Computed values

We ran optB86b-vdW on CdI2-type ZrTe2 and found that its unit-cell volume is 89.16 Å³, its number of atoms in the cell is 3 and its volume per atom is 29.72 Å³.
We ran HSE06 on BaIn6Si2 in P4/mmm and found that its unit-cell volume is 235.2 Å³ and its number of formula units Z is 1.
When ZrTi4C5 in I4/m is calculated with GFN1-xTB (tight binding), the unit-cell volume is 204.0 Å³ and the number of formula units Z is 2.
We ran optB88-vdW on 3R-MoSe2 in R3m and found that its unit-cell volume (hexagonal axes, Z = 3) is 193.8 Å³.
We ran LDA on Zr3N4 in I-43d and found that its unit-cell volume (28 atoms) is 426.8 Å³.
We ran r2SCAN on Th6AlGe2 in I4/mcm and found that its unit-cell volume is 1015 Å³ and its number of atoms in the cell is 36.
We ran PBEsol on Co3V4Sn4 in P3m1 (remark: doubtful) and found that its unit-cell volume (Z = 1) is 167.6 Å³ and its volume per atom is 15.23 Å³.
When InGaSc2Al2N6 in Cm is calculated with PBEsol, the unit-cell volume is 302.5 Å³, the number of atoms in the cell is 24 and the volume per atom is 12.61 Å³.
When SrLaGaO4 in Cmcm is calculated with r2SCAN, the unit-cell volume is 373.2 Å³, the number of formula units Z is 4 and the volume per atom is 13.33 Å³.
When YPdGa2Al4 in P4/mmm is calculated with MACE-MPA-0 (machine-learned potential), the unit-cell volume (Z = 1) is 148.0 Å³.
We ran r2SCAN+rVV10 on RbLuSe2 in P63/mmc and found that its unit-cell volume (8 atoms) is 232.3 Å³.
We ran PBEsol on ScMnPb in P63/mmc and found that its unit-cell volume (6 atoms) is 114.8 Å³.
We ran PBEsol on Sc2B3C in P6/mmm and found that its unit-cell volume (12 atoms) is 111.0 Å³ and its volume per atom is 9.250 Å³.
When PdSn4 in Ccce is calculated with PBEsol, the unit-cell volume is 468.9 Å³ and the number of atoms in the cell is 20.
We ran r2SCAN+rVV10 on ScTeCl in C2/m and found that its unit-cell volume (Z = 4) is 341.8 Å³.
When Ir3Si5 in P21/c is calculated with r2SCAN, the unit-cell volume is 945.9 Å³ and the number of formula units Z is 8.